First-principles data

When chalcopyrite ZnSiAs2 is calculated with AMSET without the carriers' screening of phonons (r²SCAN's bands fitted to HSE06's, with spin-orbit coupling), the μ_n at 300 K from AMSET is 543 cm² V⁻¹ s⁻¹, the peak n-type thermoelectric power factor S²σ at 300 K from AMSET is 34.8 μW/(cm K²), the S (AMSET, n_e = 10¹⁹ cm⁻³, T = 300 K) is -280 uV/K, the ZT at optimal n-type doping (T = 300 K, assumed κ_L) is 0.66, the electron drift mobility along the second-best axis at T = 300 K from AMSET is 624 cm² V⁻¹ s⁻¹ and the Fröhlich scattering rate for electrons in the pristine material at 300 K is 8.6 per ps. Experimentally, ZnSiAs2 (I-42d) has an electron mobility of 40 cm²/(V s) (1e+09 carriers per cm³, 298 K).

We ran AMSET without the carriers' screening of phonons (r²SCAN's bands fitted to HSE06's, with spin-orbit coupling) on SiTe (space group Cmc21) and found that its μ_n at 300 K from AMSET is 241 cm² V⁻¹ s⁻¹, its peak n-type thermoelectric power factor S²σ at 300 K from AMSET is 13.9 μW/(cm K²), its S (AMSET, n_e = 10¹⁹ cm⁻³, T = 300 K) is -231 uV/K, its ZT at optimal n-type doping (T = 300 K, assumed κ_L) is 0.34, its electron drift mobility along the second-best axis at T = 300 K from AMSET is 174 cm² V⁻¹ s⁻¹ and its Fröhlich scattering rate for electrons in the pristine material at 300 K is 22.6 per ps.